Calculated properties

## Ti2IrS6 (C2/m)
r2SCAN+rVV10 results
PDOS(EF) of titanium 3d orbitals per eV per atom of Ti: 0.090
PDOS(EF) of iridium 5d orbitals per eV per atom of Ir: 0.39
PDOS(EF) of sulfur 3p orbitals per eV per atom of S: 0.28

## NaLiHfO3 (C2/c)
DFT-r2SCAN results
mean Bader charge on sodium atoms: 0.86 e
mean Bader charge on lithium atoms: 0.90 e
mean Bader charge on hafnium atoms: 2.66 e
mean Bader charge on oxygen atoms: -1.47 e

## MgHfB4 (Immm)
DFT-r2SCAN results
PDOS(EF) of hafnium 5d orbitals per eV per atom of Hf: 0.58
PDOS(EF) of boron 2p orbitals per eV per atom of B: 0.12

## L12-ordered CrPt3, -0.75% biaxial strain in the (001) plane
DFT-r2SCAN results
lowest zone-centre optic mode frequency (negative when imaginary): 118.0 cm-1

## K2SiN2 (Ibam)
DFT-r2SCAN results
volume: 16 Å^3/atom

## ScAgZn2 (Fm-3m), (110) surface plane, 4.5 Å film
DFT (LDA) results
computed E_gap: 0.0 eV

## Ti8Al3 (C2/m)
HISS results
electronic density of states near the Fermi level (within about 0.4 eV): 0.575 states/eV per atom

## CaAuIn4 (Cmcm)
DFT-r2SCAN results
unscreened Drude ħω_p: 4.65 eV
minimum unscreened ħω_p over polarizations: 4.24 eV
lowest plasmon frequency: 11.24 eV
localized surface plasmon resonance quality factor −ε1/ε2 at 633 nm: 0.61
fraction of incident sunlight absorbed by an opaque specimen: 28 %
daylight transmission at 10 nm thickness: 17 %

## Ba2CeMg2Bi4 (C2/m)
r2SCAN+rVV10 results
average Bader volume of Ba: 30.3 Å^3
average Bader volume of Ce: 24.5 Å^3
average Bader volume of Mg: 8.3 Å^3
average Bader volume of Bi: 52.5 Å^3

## MgCoZn (P-4m2)
DFT-r2SCAN results
ΔEf: -0.1 eV atom⁻¹

## CaNi3Si2 (P6/mmm), +2% biaxial strain in the (10-10) plane, other dimensions held
PET-OMat-S (machine-learned potential) results
strain energy: 10.49 meV/atom
direction-averaged in-plane stress σip (positive for tension): 5.715 GPa

## MgV5O12 (C2)
SOGGA results
remark: doubtful: it includes the strain energy of another functional's geometry
ΔEf: -2.4 eV atom⁻¹